First-principles data

| Formula | Space group | Theory | Shear modulus [GPa] | Young's modulus [GPa] | Poisson ratio | Density [g/cm³] | Hydrostatic bulk modulus [GPa] | Universal anisotropy index |
|---|---|---|---|---|---|---|---|---|
| C7H8KNO3 | P21/c | r²SCAN+rVV10 | 7.5 | 19.5 | 0.30 | 1.63 | 16.3 | 1.4 |
| LaRu2Si2 | I4/mmm | r2SCAN meta-GGA | 79.3 | 197 | 0.24 | 7.38 | 119 | 0.44 |
| SrAcTcN4 | P21/m | r2SCAN meta-GGA | 15.0 | 40.9 | 0.37 | 6.15 | 38.9 | 8.7 |
| PtIr5La8 | I-4 | r2SCAN meta-GGA | 19.0 | 52.3 | 0.38 | 10.3 | 70.4 | 0.93 |
| B2S2O9 | C2 | r²SCAN+rVV10 | 41.7 | 93.9 | 0.13 | 2.81 | 29.3 | 2.9 |